Crystal & Symmetry & Functional & Unit-cell volume [Å³] & Number of formula units Z & Volume per atom [Å³] \\
\hline
Ge2 Nb3 Ta1 Te8 & No. 1 & r2SCAN+rVV10 & 369.9 & 1 & 26.42 \\